Calculated properties

Compound	Space group	Case	Functional	Remark	Result	lab value
chalcopyrite AgAlS2	-	-	r2SCANh	-	electronic permittivity 5.02; lowest optical vibration at Γ 39 cm⁻¹; highest vibration at Γ, with the longitudinal shift 498 cm⁻¹	-
cubic Sc3SiC	Pm-3m	-	HSE	-	density of states within about 0.2 eV of the Fermi level 0.385 states/eV per atom; shear modulus (Hill average) 98.30 GPa; Young's modulus (Hill average) 230.4 GPa; elastic constant C11 275.2 GPa; elastic constant C12 37.83 GPa; elastic constant C44 86.65 GPa	-
orthorhombic LaBi3V4O16 (lanthanum bismuth vanadium oxide)	C222	-	r2SCAN shifted to the HSE06 gap	-	refractive index at 589 nm (along a) 2.47; refractive index at 589 nm (along b) 2.21; refractive index at 589 nm (along c) 2.21	-
zinc-blende InAs	F-43m	-	HSE06+D3	-	magnetic moment 0.00 μB/atom	-
orthorhombic Cs2HPO3	Pnma	-	r²SCAN	-	formation energy -2.03 eV/atom	-
monoclinic PuBr3·6H2O	P2/c	-	r2SCAN+rVV10	-	electron density of states mass 17 m_e; effective density of conduction states at 300 K 1.7e+21 per cm³; distance to the next conduction band of its spin 0.00 eV; distance to the conduction bottom of the other spin 1.64 eV; hole density of states mass 21 m_e; effective density of valence states at 300 K 2.4e+21 per cm³	-
orthorhombic Ag2Nb3Se6Te	Amm2	(010) surface, 5.1 Å slab	r²SCAN	-	calculated band gap 0.00 eV	-
Au(111) deposited on SiS2(010)	-	-	r2SCAN+rVV10	this method failed a lab check: work of separation	work of separation 0.347 J/m²	-
tetragonal Mg-Pt compound MgPt	P4/mmm	-	r²SCAN	-	colour CIELAB (L*) 86; colour CIELAB (a*) 1; colour CIELAB (b*) 4; colour CIELAB (C*) 4	-
tetragonal Y-Fe-Ag-Au compound Y6Fe4AgAu	I4/mmm	-	r²SCAN	doubtful: it relaxed to a cell whose proportions differ from the given one's by over 8%	formation energy -0.06 eV/atom	-
monoclinic BaSrScNbO6	Cm	-	G0W0+BSE	-	binding energy of the lowest direct exciton 0.560 eV; refractive index at 589 nm with excitons 2.227	-
tetragonal Ni12Al3Si (nickel aluminum silicide)	P4/mmm	-	r²SCAN	-	resistivity times mean free path along worst axis 18.4 ×10⁻¹⁶ Ω m²; spin polarisation of current 13 %	-
tetragonal HfNb2N (hafnium niobium nitride)	P4/nmm	(001) biaxial strain, ε = +2%	r²SCAN	-	lattice constant a 3.342 Å; lattice constant c 11.03 Å; density 10.20 g/cm³; mean distance to the nearest neighbour 2.311 Å; shortest distance from N to its first shell of neighbours 2.141 Å; longest distance from N to its first shell of neighbours 2.365 Å	-
hexagonal GeSiC2	P-6m2	+0.5% [11-20] uniaxial strain	r2SCAN+D3(BJ)	-	lowest optical phonon at the zone centre (negative if imaginary) 42.14 cm⁻¹	-
orthorhombic GeO2	Ama2	-	HSE06+BSE	-	binding energy of the lowest direct exciton 1.227 eV; energy of the lowest bright exciton 4.635 eV; onset of strong absorption (10 per μm) 4.760 eV; reflectance at 589 nm 6.931 %; refractive index at 589 nm 1.715	GeO2 (quartz, P3121): refractive index 1.735
B-Ta2O5	C2/c	Li_{i} defect, Δμ at the growth limit of lowest defect ΔHf	r2SCAN with HSE06 band edges	-	formation energy with Fermi level at valence band top (charge +1) -3.70 eV; formation energy with Fermi level at valence band top (charge 0) 0.96 eV	-
orthorhombic LaIBr	Cmcm	-	r2SCAN+rVV10	-	exfoliation energy 14.6 meV/Å²; exfoliation energy 71 meV/atom; layer states at Fermi level 0.33 per eV per atom; layer work function 3.79 eV; layer thickness between outermost nuclei 4.05 Å	-
La5AsSe4	I4/mmm	-	r2SCAN+rVV10	-	states at the Fermi level per eV per atom of its element (La 5d) 0.76; states at the Fermi level per eV per atom of its element (La 4f) 0.18; states at the Fermi level per eV per atom of its element (As 4s) 0.002; states at the Fermi level per eV per atom of its element (As 4p) 0.076; states at the Fermi level per eV per atom of its element (Se 4p) 0.064	-
monoclinic AgCdAlTe3 (silver cadmium aluminum telluride)	Cm	Cd_{Ag} defect	r2SCAN+rVV10 with HSE06 band edges	-	transition level above valence band (+1/0) 1.30 eV; transition level below conduction band (+1/0) 0.02 eV	-
monoclinic Cu2ZnSiSSe3	Cm	-	r2SCAN+D3(BJ)	-	formation energy -0.53 eV/atom	-
Fm-3m PbSe(100) on P4/nmm SnO(001)	-	-	r2SCAN+rVV10 with HSE06 band edges	-	valence offset (film less substrate) 0.146 eV	-
SrCaSn2Te4	P2/m	-	HSE06+SOC	-	undoped conductivity over relaxation time (best conducting, 900 K) 0.00099 ×10¹⁸ per Ω m s; undoped conductivity over relaxation time (second, 900 K) 0.00095 ×10¹⁸ per Ω m s; undoped conductivity over relaxation time (third, 900 K) 0.00038 ×10¹⁸ per Ω m s	-
monoclinic MgBe2S3 (magnesium beryllium sulfide)	Cc	-	r²SCAN	-	bulk modulus 82 GPa	-
hexagonal CaZnSi (calcium zinc silicide)	P63/mmc	-	r2SCAN+SOC	The undoped crystal's own electrons and holes change the coefficient by 10 μV/K or more up to 10²⁰ per cm³ at 300 K, up to 10²⁰ at 600 K and up to 10²⁰ at 900 K, and the second set's often at heavier doping and lower temperature too. Those values, of which some even have their sign reversed, hang on the overlap, and on giving electrons and holes the same relaxation time. r2SCAN can close a real gap. HSE06 gives these bands no gap	undoped Seebeck coefficient (a, 600 K) 2 μV/K; undoped Seebeck coefficient (a, 900 K) 6 μV/K; undoped Seebeck coefficient (c, 300 K) -87 μV/K; undoped Seebeck coefficient (c, 600 K) -135 μV/K; undoped Seebeck coefficient (c, 900 K) -154 μV/K	-